## SnBi2AgS5 [#36]
r2SCAN+rVV10 results
mean atoms-in-molecules (AIM) charge on Ag: 0.45 e
mean atoms-in-molecules (AIM) charge on Bi: 1.32 e
mean atoms-in-molecules (AIM) charge on Sn: 1.32 e
mean atoms-in-molecules (AIM) charge on S: -0.88 e

## Ta3SeBr4Cl3 [#156]
r2SCAN+rVV10 results
mean atoms-in-molecules (AIM) charge on Ta: 1.61 e
mean atoms-in-molecules (AIM) charge on Se: -0.70 e
mean atoms-in-molecules (AIM) charge on Br: -0.58 e
mean atoms-in-molecules (AIM) charge on Cl: -0.60 e

## Cs2V4O9 [P42/m]
r2SCAN+U results
mean atoms-in-molecules (AIM) charge on Cs: 0.90 e
mean atoms-in-molecules (AIM) charge on V: 2.10 e
mean atoms-in-molecules (AIM) charge on O: -1.13 e

## Al4FeHf [#51]
r²SCAN results
mean atoms-in-molecules (AIM) charge on Hf: 1.27 e
mean atoms-in-molecules (AIM) charge on Fe: -4.59 e
mean atoms-in-molecules (AIM) charge on Al: 0.83 e

## Ga3Y3Si [#44]
r²SCAN results
mean atoms-in-molecules (AIM) charge on Y: 1.56 e
mean atoms-in-molecules (AIM) charge on Ga: -1.17 e
mean atoms-in-molecules (AIM) charge on Si: -1.18 e

## ZnPtCe [#62]
r²SCAN results
mean atoms-in-molecules (AIM) charge on Ce: 1.48 e
mean atoms-in-molecules (AIM) charge on Pt: -1.55 e
mean atoms-in-molecules (AIM) charge on Zn: 0.07 e

## C6H5NO7PbS [#2]
r2SCAN+rVV10 results
mean atoms-in-molecules (AIM) charge on N: 0.29 e
mean atoms-in-molecules (AIM) charge on H: 0.33 e
mean atoms-in-molecules (AIM) charge on Pb: 1.55 e
mean atoms-in-molecules (AIM) charge on C: 0.15 e
mean atoms-in-molecules (AIM) charge on O: -1.11 e
mean atoms-in-molecules (AIM) charge on S: 3.37 e

## Ca4SiSb [#123]
r²SCAN results
mean atoms-in-molecules (AIM) charge on Ca: 1.32 e
mean atoms-in-molecules (AIM) charge on Si: -2.92 e
mean atoms-in-molecules (AIM) charge on Sb: -2.36 e

## InY5 [#65]
r²SCAN results
mean atoms-in-molecules (AIM) charge on Y: 0.55 e
mean atoms-in-molecules (AIM) charge on In: -2.29 e

## Au2Sr2Sb [#12]
r2SCAN+rVV10 results
mean atoms-in-molecules (AIM) charge on Sr: 1.42 e
mean atoms-in-molecules (AIM) charge on Au: -1.04 e
mean atoms-in-molecules (AIM) charge on Sb: -0.77 e

## ZnTi4PN2 [#187]
r²SCAN results
mean atoms-in-molecules (AIM) charge on Ti: 1.53 e
mean atoms-in-molecules (AIM) charge on Zn: -0.96 e
mean atoms-in-molecules (AIM) charge on P: -1.36 e
mean atoms-in-molecules (AIM) charge on N: -1.90 e

## Sc4Pd3Cu [P4/mmm]
r²SCAN results
mean atoms-in-molecules (AIM) charge on Sc: 1.57 e
mean atoms-in-molecules (AIM) charge on Pd: -1.62 e
mean atoms-in-molecules (AIM) charge on Cu: -1.44 e

## L12 Pd3Pt [Pm-3m]
r²SCAN results
mean atoms-in-molecules (AIM) charge on Pd: 0.08 e
mean atoms-in-molecules (AIM) charge on Pt: -0.23 e

## rock-salt silver fluoride [#225]
r²SCAN results
mean atoms-in-molecules (AIM) charge on Ag: 0.75 e
mean atoms-in-molecules (AIM) charge on F: -0.75 e

## Ga7CuSr2 [#115]
r²SCAN results
mean atoms-in-molecules (AIM) charge on Sr: 1.36 e
mean atoms-in-molecules (AIM) charge on Cu: -0.34 e
mean atoms-in-molecules (AIM) charge on Ga: -0.34 e

## SrCu2Si [R-3m]
r²SCAN results
mean atoms-in-molecules (AIM) charge on Sr: 1.34 e
mean atoms-in-molecules (AIM) charge on Cu: -0.42 e
mean atoms-in-molecules (AIM) charge on Si: -0.51 e

## RuLiBr6 [#12]
r2SCAN+rVV10 results
mean atoms-in-molecules (AIM) charge on Li: 0.90 e
mean atoms-in-molecules (AIM) charge on Ru: 1.19 e
mean atoms-in-molecules (AIM) charge on Br: -0.35 e

## PdCo5Se8 [#216]
r²SCAN results
mean atoms-in-molecules (AIM) charge on Co: 0.59 e
mean atoms-in-molecules (AIM) charge on Pd: 0.10 e
mean atoms-in-molecules (AIM) charge on Se: -0.38 e

## InZn4Ag3Sr2 [#115]
r²SCAN results
mean atoms-in-molecules (AIM) charge on Sr: 1.41 e
mean atoms-in-molecules (AIM) charge on Ag: -0.70 e
mean atoms-in-molecules (AIM) charge on Zn: -0.13 e
mean atoms-in-molecules (AIM) charge on In: -0.19 e

## Cs2H2As2O7 [#15]
r²SCAN results
mean atoms-in-molecules (AIM) charge on Cs: 0.91 e
mean atoms-in-molecules (AIM) charge on H: 0.65 e
mean atoms-in-molecules (AIM) charge on As: 2.77 e
mean atoms-in-molecules (AIM) charge on O: -1.24 e

## InPdLa4 [#216]
r²SCAN results
mean atoms-in-molecules (AIM) charge on La: 0.79 e
mean atoms-in-molecules (AIM) charge on Pd: -1.89 e
mean atoms-in-molecules (AIM) charge on In: -1.25 e

## BiY5Te5 [#12]
r2SCAN+rVV10 results
mean atoms-in-molecules (AIM) charge on Y: 1.74 e
mean atoms-in-molecules (AIM) charge on Bi: -1.78 e
mean atoms-in-molecules (AIM) charge on Te: -1.38 e

## Hf3Se4 [#176]
r²SCAN results
mean atoms-in-molecules (AIM) charge on Hf: 1.68 e
mean atoms-in-molecules (AIM) charge on Se: -1.26 e

## Ce3N2Te2 [#12]
r²SCAN results
mean atoms-in-molecules (AIM) charge on Ce: 1.84 e
mean atoms-in-molecules (AIM) charge on N: -1.59 e
mean atoms-in-molecules (AIM) charge on Te: -1.17 e